Calculated properties

Within DFT (r2SCAN), hexagonal DyCuIn (P-62m) is found to have an average volume of dysprosium atoms by Bader partitioning of 17.7 Å^3, an average volume of copper atoms by Bader partitioning of 20.0 Å^3 and an average volume of indium atoms by Bader partitioning of 24.4 Å^3. tetragonal V2Zn3 (I4/mmm) was studied in DFT (r2SCAN), where its reflectivity (450 nm) equals 61 %, its reflectivity (550 nm) equals 56 %, its reflectivity (633 nm) equals 53 % and its reflectivity (650 nm) equals 53 %.